According to r²SCAN, rhombohedral BiAlO3 (space group R3c) has a max. k_t² of 35.6 %, a piezoelectric charge coefficient d_33 along the direction of its maximum of 70.1 pC/N, a maximum longitudinal piezoelectric stress coefficient of 5.97 C/m², a largest thin-film transverse piezoelectric coefficient e31,f of 6.40 C/m², a highest longitudinal piezoelectric g constant of 84.9 mV m/N and a (e31,f²/ε)_max of 45.1 GPa.
According to r²SCAN, hexagonal LiBa(CO3)F (space group P-6) has a max. k_t² of 1.3 %, a piezoelectric charge coefficient d_33 along the direction of its maximum of 7.1 pC/N, a maximum longitudinal piezoelectric stress coefficient of 0.34 C/m², a highest longitudinal piezoelectric g constant of 81.5 mV m/N, a hydrostatic charge constant (d_h) of 0.0 pC/N and a largest shear piezoelectric strain constant of 14.3 pC/N.
At the r2SCAN+rVV10 level, tetragonal CsPbClF2 (space group I4mm) shows a max. k_t² of 7.3 %, a piezoelectric charge coefficient d_33 along the direction of its maximum of 28.5 pC/N, a maximum longitudinal piezoelectric stress coefficient of 0.70 C/m², a highest longitudinal piezoelectric g constant of 187.7 mV m/N, a hydrostatic charge constant (d_h) of 4.7 pC/N and a largest shear piezoelectric strain constant of 71.6 pC/N.
At the r²SCAN level, Ca2ScVO6 (space group R3) shows a max. k_t² of 25.5 %, a piezoelectric charge coefficient d_33 along the direction of its maximum of 33.6 pC/N, a maximum longitudinal piezoelectric stress coefficient of 4.76 C/m², a largest thin-film transverse piezoelectric coefficient e31,f of 3.53 C/m², a highest longitudinal piezoelectric g constant of 63.4 mV m/N and a (e31,f²/ε)_max of 25.3 GPa.
According to r²SCAN, monoclinic actinium bismuth niobium oxide (AcBiNb2O8) (space group C2) has a max. k_t² of 29.4 %, a maximum longitudinal piezoelectric stress coefficient of 4.56 C/m², a hydrostatic charge constant (d_h) of 12.3 pC/N, a minimum principal piezoelectric strain coefficient for a field along the polar axis of -25.8 pC/N and a highest piezoelectric coupling k² for thickness-shear vibration of 86.0 %.
According to r²SCAN, orthorhombic TiPN3 (space group Pmc21) has a max. k_t² of 4.7 %, a piezoelectric charge coefficient d_33 along the direction of its maximum of 10.1 pC/N, a maximum longitudinal piezoelectric stress coefficient of 1.91 C/m², a largest thin-film transverse piezoelectric coefficient e31,f of 1.17 C/m², a highest longitudinal piezoelectric g constant of 39.4 mV m/N and a (e31,f²/ε)_max of 5.0 GPa.
At the r2SCAN+rVV10 level, rhombohedral Cs3ScGe3Cl12 (space group R3m) shows a max. k_t² of 19.0 %, a piezoelectric charge coefficient d_33 along the direction of its maximum of 27.6 pC/N, a maximum longitudinal piezoelectric stress coefficient of 0.86 C/m², a largest thin-film transverse piezoelectric coefficient e31,f of 0.37 C/m², a highest longitudinal piezoelectric g constant of 215.8 mV m/N and a (e31,f²/ε)_max of 1.2 GPa.
At the r²SCAN level, orthorhombic cesium sodium lithium chloride (CsNa2Li2Cl5) (space group Amm2) shows a max. k_t² of 19.3 %, a piezoelectric charge coefficient d_33 along the direction of its maximum of 37.4 pC/N, a maximum longitudinal piezoelectric stress coefficient of 0.61 C/m², a largest thin-film transverse piezoelectric coefficient e31,f of 0.42 C/m², a highest longitudinal piezoelectric g constant of 439.1 mV m/N and a (e31,f²/ε)_max of 2.4 GPa.